DFT results

r2SCAN+rVV10 gives a Cu dopant on a vanadium site in α-V2O5 (1 in 8) a calculated widest DOS gap near the Fermi level EF of 0.436 eV and a calculated electronic gap between occupied and empty levels of 0.161 eV. As measured, V2O5 (Pmmn) has a band gap of 2.17 eV (n-type, bulk oxide).
DFT-r2SCAN predicts that NH4LiBeF4 (Pna21) has an E_hull of 0.0 meV per atom, a cohesive energy of 4.16 eV atom⁻¹ and a ρ of 1.84 g/cm³.